DFT results

## Ti5NbSn3 [P63/mcm]
r²SCAN results
number of 3d electrons per titanium atom in filled states: 3.0
centre of gravity of the occupied Ti 3d states with respect to the Fermi energy: -1.60 eV
number of 4d electrons per niobium atom in filled states: 4.4
centre of gravity of the occupied Nb 4d states with respect to the Fermi energy: -2.08 eV
number of 5s electrons per tin atom in filled states: 1.3
centre of gravity of the occupied Sn 5s states with respect to the Fermi energy: -8.50 eV

## cubic Al₁₇Cr₁₂ [I-43m, no. 217]
r²SCAN results
average QTAIM atomic volume of Cr: 16.1 Å³
average QTAIM atomic volume of Al: 13.9 Å³

## VNi5Zn4 [P4/mmm]
r²SCAN results
number of 3d electrons per vanadium atom in filled states: 4.0
centre of gravity of the occupied V 3d states with respect to the Fermi energy: -2.00 eV
number of 3d electrons per nickel atom in filled states: 9.0
centre of gravity of the occupied Ni 3d states with respect to the Fermi energy: -1.91 eV
number of 3d electrons per zinc atom in filled states: 10
centre of gravity of the occupied Zn 3d states with respect to the Fermi energy: -7.47 eV

## orthorhombic As₆BaCo₁₀ [Pnma, no. 62]
r²SCAN results
formation enthalpy: -0.2 eV/atom

## rhombohedral ordered Ba₀.₅Sr₀.₅CrO₄ [R-3, no. 148], valence-band holes
r2SCAN + spin-orbit coupling results
remark: The holes are so heavy that they may hop rather than move in bands, which the calculation assumes
thermoelectric power at 300 K and a carrier density of 1e+18 cm⁻³: 783 μV K⁻¹
thermoelectric power at 300 K and a carrier density of 1e+19 cm⁻³: 584 μV K⁻¹
thermoelectric power at 300 K and a carrier density of 1e+20 cm⁻³: 387 μV K⁻¹
thermoelectric power at 300 K and a carrier density of 1e+21 cm⁻³: 195 μV K⁻¹

## Cs2PdO2 [Cmc21]
r²SCAN results
formation enthalpy: -1.0 eV/atom

## tetragonal Mn₂NbZr [I4₁/amd, no. 141], spins ferromagnetic
GGA-PBEsol results
formation enthalpy: -0.1 eV/atom

## La₂O₇Ti₂ pyrochlore, ion: Cu, by: interstitial, directions: 1
r2SCAN (on a learned potential's structures, which DFT didn't relax again where its forces were small, with any size correction from that potential's own relaxations) results
copper interstitial migration energy along the most favorable pathway: 1.62 eV

## orthorhombic ordered Cd₀.₆Mg₀.₄Se₀.₈Te₀.₂ [Imm2, no. 44]
GGA-PBEsol results
CBM effective mass: 0.11 m₀

## Ti4GePN2 [P-6m2]
r²SCAN results
principal EFG component Vzz at the N site: 0.00 ×10²¹ V/m²

## CrMn4Al3 [P4/mmm]
r²SCAN results
ρλ along the worst axis: 26.5 ×10⁻¹⁶ Ω m²

## LiSi2P3 [Imm2]
SCAN+rVV10 results
CBM effective mass: 0.32 m₀

## hexagonal As₂NiTb₂ [P6₃/mmc, no. 194]
r²SCAN results
density of states at the Fermi level: 0.23 per eV per atom

## hexagonal AuMn₂N [P6₃/mmc, no. 194]
r²SCAN results
principal EFG component Vzz at the Mn site: -2.13 ×10²¹ V/m²
EFG asymmetry parameter η at the Mn site: 0.49
magnitude of CQ(Mn): 17.0 MHz
highest ν_NQR(Mn): 4.88 MHz
principal EFG component Vzz at the N site: 0.62 ×10²¹ V/m²
EFG asymmetry parameter η at the N site: 0.91

## orthorhombic Sc₃Zn₁₁ [Immm, no. 71]
r²SCAN results
number of 3d electrons per scandium atom in filled states: 2.3
centre of gravity of the occupied Sc 3d states with respect to the Fermi energy: -1.61 eV
number of 3d electrons per zinc atom in filled states: 10
centre of gravity of the occupied Zn 3d states with respect to the Fermi energy: -7.53 eV

## Pd8Si2Bi [C2/m]
r²SCAN results
formation enthalpy: -0.5 eV/atom

## orthorhombic GeHfS₄ [Cmc2₁, no. 36]
r2SCAN + spin-orbit coupling results
r²SCAN bandgap including SOC: 1.07 eV

## tetragonal Bi₂BrHoO₄ [P4/mmm, no. 123]
r²SCAN results
rms displacement of Ho along c at 298 K: 0.087 Å
rms vibrational amplitude of holmium in a direction perpendicular to c at 298 K: 0.069 Å
rms displacement of Bi along c at 298 K: 0.077 Å
rms vibrational amplitude of bismuth in a direction perpendicular to c at 298 K: 0.073 Å
rms displacement of O along c at 298 K: 0.094 Å
rms vibrational amplitude of oxygen in a direction perpendicular to c at 298 K: 0.079 Å

## LaYTl2S4 [P2/m], +1.6% biaxial strain in the (001) plane
GGA-PBEsol results
total (electronic + ionic) dielectric constant: 25

## rhombohedral Au₃Pt₂ [R-3m, no. 166], -1% biaxial strain in the (0001) plane
HSE results
calculated band-gap energy: 0.0 eV

## melt-quenched amorphous Hf₁₂.₅Al₂₅O₆₂.₅, substitutional P on the O site (P(O))
HSE results
remark: this method missed its lab check; a learned potential made the glass; only 3 of 6 sites gave a value
standard deviation over sites of the vertical charge transition level above the VBM, charge +1 to 0: 0.47 eV

## tetragonal LaNi₂Si₂ [I4/mmm, no. 139]
r²SCAN results
shear modulus: 64 GPa
Young's modulus E: 163 GPa

## cubic Cs₂NpO₆Pr [Fm-3m, no. 225]
r²SCAN results
remark: 4f levels left out
convex hull distance ΔE_hull: 48 meV/atom
density ρ: 6.89 g cm⁻³

## Sr4SnSe5 [I4]
r2SCAN + spin-orbit coupling results
spin splitting ΔEVB: 0.00 meV
spin-splitting energy ΔE (CB): 0.00 meV

## orthorhombic AmFrSe₃Zn [Cmcm, no. 63]
r2SCAN+rVV10 results
volume per atom: 31 Å^3/atom

## orthorhombic BaPd₂Sn [Pmmn, no. 59]
r²SCAN results
number of 5p electrons per barium atom in filled states: 6.0
centre of gravity of the occupied Ba 5p states with respect to the Fermi energy: -14.04 eV
number of 4d electrons per palladium atom in filled states: 9.5
centre of gravity of the occupied Pd 4d states with respect to the Fermi energy: -3.05 eV
number of 5s electrons per tin atom in filled states: 1.5
centre of gravity of the occupied Sn 5s states with respect to the Fermi energy: -7.78 eV

## tetragonal Cu₂O₂Sr [I4₁/amd, no. 141]
GGA-PBEsol results
directional harmonic mean hole mass ⟨1/mh*⟩⁻¹: 0.658 m₀

## cubic Cl₆PdTl₂ [Fm-3m, no. 225]
r2SCAN+rVV10 results
average frequency weighted by the Tl partial VDOS: 38 cm⁻¹
average frequency weighted by the Pd partial VDOS: 209 cm⁻¹
average frequency weighted by the Cl partial VDOS: 174 cm⁻¹

## triclinic Ga₁₆La₇O₃₆Ta [P1, no. 1]
r²SCAN results
volume per atom: 13 Å^3/atom

## ZnGaAlO4 [Imma], (001) surface, ending in half a plane of Zn over Al2O4, from the bulk band edges
r²SCAN results
VBM depth below vacuum: 6.8 eV

## cubic ordered In₀.₂₅Al₀.₇₅As [P-43m, no. 215], substitutional Mg on the In site (Mg(In)), in the growth that favours it most
r2SCAN with HSE06 band edges results
defect formation energy at the valence band maximum (q = 0): 1.21 eV
defect formation energy at the valence band maximum (q = -1): 1.30 eV

## monoclinic Br₉TeW [P2₁/m, no. 11]
r2SCAN+U+rVV10 results
CBM effective mass: 4.30 m₀